Computed values

Task: estimate the r²SCAN result for wurtzite InP in P63mc.
Answer: conventional cell volume (Z = 2) 102.9 Å³

Q: What does GGA-PBEsol give for TaNbN2 in Imm2?
A: The conventional cell volume is 85.54 Å³ and the number of atoms in the cell is 8.

Q: What does HSE give for cubic TiCo₂Si in Fm3̄m?
A: The conventional cell volume (16 atoms) is 188.1 Å³ and the volume per atom is 11.76 Å³.

Task: estimate the r²SCAN result for La3Y5S8 in R-3m.
Answer: conventional cell volume (hexagonal axes) 1091 Å³ and number of formula units Z 3

Q: What does r²SCAN give for hexagonal NaZnAs in P6₃/mmc?
A: The conventional cell volume (Z = 2) is 129.6 Å³.

Q: What does PBEsol0 give for trigonal BaZrN₂O₈ in P3̄m1?
A: The conventional cell volume (Z = 1) is 156.9 Å³.

Task: estimate the EAM (force field) result for orthorhombic Mg₂AuAl in Fmmm (remark: doubtful: it relaxed to a cell whose proportions differ from the given one's by over 8%).
Answer: conventional cell volume (Z = 4) 303.9 Å³

Q: What does vdW-DF-cx give for orthorhombic Ti₂HfMoSi₄ in Pmm2?
A: The conventional cell volume (8 atoms) is 123.6 Å³.

Task: estimate the r²SCAN result for NaMn2SbSe in I4mm.
Answer: conventional cell volume (Z = 2) 257.9 Å³

Task: estimate the GGA-PBEsol result for trigonal SrNiTeO₆ in P312.
Answer: conventional cell volume (9 atoms) 118.7 Å³ and volume per atom 13.19 Å³

Task: estimate the GGA-PBEsol result for monoclinic In₅GaSb₆ in Pm.
Answer: conventional cell volume 403.9 Å³ and number of atoms in the cell 12

Q: What does r²SCAN give for tetragonal MgVSn₄ in I4/mcm?
A: The conventional cell volume (24 atoms) is 553.2 Å³.

Task: estimate the MACE-MPA-0 (machine-learned potential) result for FeNi6 in R-3m.
Answer: conventional cell volume (hexagonal axes, 21 atoms) 232.7 Å³ and volume per atom 11.08 Å³

Task: estimate the r²SCAN result for orthorhombic SrVO₃Cl in Pnma.
Answer: conventional cell volume 370.1 Å³ and number of formula units Z 4

Task: estimate the LAK result for filled skutterudite LaRu₄Sb₁₂.
Answer: conventional cell volume (34 atoms) 857.5 Å³

Q: What does MACE-MPA-0 (machine-learned potential) give for trigonal TaVC in P3m1?
A: The conventional cell volume (Z = 1) is 37.77 Å³.

Q: What does r²SCAN give for orthorhombic SrHfSnS₅ in P2₁2₁2₁?
A: The conventional cell volume is 817.9 Å³, the number of atoms in the cell is 32 and the volume per atom is 25.56 Å³.

Task: estimate the r²SCAN result for orthorhombic RbZn₂AsH₂ in Cmcm.
Answer: conventional cell volume (24 atoms) 496.8 Å³

Task: estimate the r²SCAN result for orthorhombic Ti₁₃Ge₂O₃₀ in Pmmm.
Answer: conventional cell volume 496.8 Å³ and number of formula units Z 1

Task: estimate the r²SCAN result for trigonal ordered In₀.₅Ga₀.₅As in P3m1.
Answer: conventional cell volume 307.3 Å³ and number of atoms in the cell 12

Task: estimate the GGA-PBEsol result for monoclinic Sb₂Se₅ in C2/c.
Answer: conventional cell volume (Z = 4) 730.8 Å³

Task: estimate the PET-MAD-S 1.6 (machine-learned potential) result for tetragonal AgCd₂AlS₄ in I4̄2m.
Answer: conventional cell volume (16 atoms) 371.6 Å³ and volume per atom 23.23 Å³

Q: What does MACE-MPA-0 (machine-learned potential) give for triclinic CoCuAs₄ in P1̄?
A: The conventional cell volume is 106.7 Å³ and the number of atoms in the cell is 6.

Q: What does HISS+SOC give for orthorhombic MgInNO in Pmc2₁?
A: The conventional cell volume (Z = 2) is 109.2 Å³.

Task: estimate the r2SCAN+rVV10 result for Rh2PtGeBi2 in P63/mmc.
Answer: conventional cell volume 236.6 Å³ and number of formula units Z 2

Q: What does r²SCAN give for hexagonal Ga₅O₇(OH) in P6₃mc?
A: The conventional cell volume is 266.3 Å³ and the number of formula units Z is 2.

Q: What does GGA-PBE give for AlW3 in P2/m?
A: The conventional cell volume (4 atoms) is 63.40 Å³.

Task: estimate the PET-MAD-S 1.6 (machine-learned potential) result for orthorhombic PtCd₂Zn in Pmm2.
Answer: conventional cell volume (Z = 1) 69.31 Å³ and volume per atom 17.33 Å³

Task: estimate the GGA-PBE result for trigonal AgScO₂ in P3m1.
Answer: conventional cell volume (4 atoms) 63.16 Å³

Task: estimate the vdW-DF3-opt2 result for AgI2Br2 in R-3m.
Answer: conventional cell volume (hexagonal axes, 15 atoms) 497.0 Å³

Q: What does r²SCAN give for hexagonal FeRu in P6̄m2?
A: The conventional cell volume is 25.76 Å³ and the number of formula units Z is 1.

Task: estimate the rev-vdW-DF2 result for orthorhombic TeO₂ in P2₁2₁2₁.
Answer: conventional cell volume 180.2 Å³, number of atoms in the cell 12 and volume per atom 15.01 Å³